DFT results

r²SCAN run on monoclinic HgCrIrO6 (C2, No. 5) finished: unit cell volume (Z = 2) = 217.8 Å³
r²SCAN run on orthorhombic HBO2 (P212121, No. 19) finished: unit-cell volume (16 atoms) = 112.6 Å³
LDA run on C34H42N6NiS4 (P-1) (remark: doubtful: the cell isn't fully relaxed) finished: unit cell volume = 801.3 Å³, number of formula units Z = 1
r²SCAN run on InGaPBi (P3m1) finished: cell volume (4 atoms) = 114.6 Å³, volume per atom = 28.64 Å³
optB88-vdW run on tetragonal LuNi2P2C (I4/mmm, No. 139) finished: volume of the conventional unit cell = 161.5 Å³, number of atoms in the cell = 12
MACE-MPA-0 (machine-learned potential) run on rhombohedral TiSi4C5 (R3m, No. 160) finished: cell volume V (hexagonal axes) = 333.2 Å³, number of atoms in the cell = 30
r2SCAN+rVV10 run on monoclinic Tl4NpS4 (C2/m, No. 12) finished: volume of the unit cell = 497.5 Å³, number of atoms in the cell = 18
HSE06 run on MgIn2SeSTe2 (Cm) finished: conventional cell volume (Z = 2) = 444.7 Å³
PET-OMat-S (machine-learned potential) run on Heusler TiCu2In (Fm-3m, No. 225) finished: unit cell volume (Z = 4) = 243.8 Å³, volume per atom = 15.24 Å³
r²SCAN run on Be4NiO5 (Pmn21) finished: volume of the unit cell = 586.4 Å³, number of atoms in the cell = 80, volume per atom = 7.330 Å³
PBEsol run on In3GaN4 (Cc) (remark: doubtful: it relaxed to a cell whose proportions differ from the given one's by over 8%) finished: unit cell volume = 459.9 Å³, number of atoms in the cell = 32
r2SCAN+rVV10 run on triclinic WSe5 (P1, No. 1) finished: volume of the unit cell = 1732 Å³, number of atoms in the cell = 72
r²SCAN run on rhombohedral RbNaSi2H6 (R-3, No. 148) finished: unit cell volume (hexagonal axes) = 498.9 Å³, number of formula units Z = 3
SevenNet-l3i5 (machine-learned potential) run on monoclinic ZrO2 finished: unit cell volume (12 atoms) = 146.8 Å³, volume per atom = 12.24 Å³
BLYP run on SnGe4 (R3m) finished: unit-cell volume (hexagonal axes, 30 atoms) = 853.5 Å³
PET-OMAD-S (machine-learned potential) run on cubic ScAl3Ir4 (Im-3m, No. 229) finished: volume of the conventional unit cell = 224.4 Å³, number of atoms in the cell = 16
PBEsol run on triclinic In10SbP3As6 (P1, No. 1) finished: unit cell volume (20 atoms) = 559.4 Å³
HSE06 run on trigonal Ba3ZnTa2O9 (P-3m1, No. 164) finished: volume of the conventional unit cell (Z = 1) = 205.8 Å³
PBEsol run on tetragonal WCo7 (P4/mmm, No. 123) finished: unit cell volume (8 atoms) = 87.38 Å³
r²SCAN run on triclinic Mg4HfN4 (P-1, No. 2) finished: unit-cell volume = 221.8 Å³, number of atoms in the cell = 18, volume per atom = 12.32 Å³
r²SCAN run on tetragonal B2CS (I-42d, No. 122) finished: unit cell volume = 141.2 Å³, number of atoms in the cell = 16, volume per atom = 8.822 Å³
r2SCAN+rVV10 run on Cd2TeSe (P-4m2) finished: cell volume (4 atoms) = 125.6 Å³, volume per atom = 31.39 Å³
PBEsol run on rhombohedral CdCr2SnO6 (R3, No. 146) finished: cell volume (hexagonal axes, Z = 3) = 327.0 Å³, volume per atom = 10.90 Å³
HSE06+D3 run on triclinic AgGaP2SeS5 (P1, No. 1) finished: unit cell volume (Z = 1) = 213.6 Å³, volume per atom = 21.36 Å³
r²SCAN run on CrMnB2 (Amm2) finished: cell volume = 66.96 Å³, number of atoms in the cell = 8
r²SCAN run on trigonal Li2BiGaO4 (P-3m1, No. 164) finished: unit cell volume (8 atoms) = 109.4 Å³
r²SCAN run on trigonal Co2N (P-31m, No. 162) finished: unit cell volume = 79.89 Å³, number of atoms in the cell = 9, volume per atom = 8.876 Å³
PBEsol run on monoclinic InAl2C (C2/m, No. 12) finished: volume of the conventional unit cell (Z = 2) = 126.6 Å³
r²SCAN run on L12 FePd3 (Pm-3m, No. 221) finished: cell volume V (Z = 1) = 57.52 Å³, volume per atom = 14.38 Å³
r2SCAN+D4+SOC run on Rb2SeBr4I2 (C2/m) finished: conventional cell volume = 644.4 Å³, number of atoms in the cell = 18, volume per atom = 35.80 Å³
PBEsol run on Hg5Se4Te (R3m) finished: cell volume V (hexagonal axes) = 903.0 Å³, number of atoms in the cell = 30, volume per atom = 30.10 Å³
PET-OMAD-S (machine-learned potential) run on cubic Zr6PtSn (Pm-3, No. 200) finished: volume of the conventional unit cell = 163.1 Å³, number of atoms in the cell = 8